DFT results

[DFT-r2SCAN] orthorhombic La1 S3 Sn1 (Pnma, #62): mean Bader basin volume V_Bader of La = 20.8 Å³, mean Bader basin volume V_Bader of Sn = 17.3 Å³, mean Bader basin volume V_Bader of S = 25.2 Å³
[r²SCAN+rVV10] rhombohedral Cl3 In1 Sn1 (R-3, #148): mean Bader basin volume V_Bader of In = 29.2 Å³, mean Bader basin volume V_Bader of Sn = 27.9 Å³, mean Bader basin volume V_Bader of Cl = 31.4 Å³
[r²SCAN+rVV10] monoclinic Ba6 S5 Se1 (C2/m, #12): mean Bader basin volume V_Bader of Ba = 27.9 Å³, mean Bader basin volume V_Bader of Se = 41.8 Å³, mean Bader basin volume V_Bader of S = 37.9 Å³
[DFT-r2SCAN] orthorhombic Ag1 Hf1 In1 (Cmcm, #63): mean Bader basin volume V_Bader of Hf = 17.4 Å³, mean Bader basin volume V_Bader of Ag = 20.3 Å³, mean Bader basin volume V_Bader of In = 22.0 Å³
[DFT-r2SCAN] cubic C6 Cs2 N6 Ru1 Zn1 (Fm-3m, #225): mean Bader basin volume V_Bader of Cs = 41.1 Å³, mean Bader basin volume V_Bader of Zn = 8.7 Å³, mean Bader basin volume V_Bader of Ru = 12.7 Å³, mean Bader basin volume V_Bader of C = 11.2 Å³, mean Bader basin volume V_Bader of N = 20.6 Å³
[r²SCAN+U] monoclinic Ca3 Co2 O7 (Cc, #9): mean Bader basin volume V_Bader of Ca = 11.3 Å³, mean Bader basin volume V_Bader of Co = 6.8 Å³, mean Bader basin volume V_Bader of O = 12.3 Å³
[DFT-r2SCAN] rhombohedral Al3 Ni4 Sc1 (R-3m, #166): mean Bader basin volume V_Bader of Sc = 9.5 Å³, mean Bader basin volume V_Bader of Ni = 17.7 Å³, mean Bader basin volume V_Bader of Al = 7.1 Å³
[DFT-r2SCAN] zinc-blende beryllium polonide: mean Bader basin volume V_Bader of Be = 3.8 Å³, mean Bader basin volume V_Bader of Po = 46.8 Å³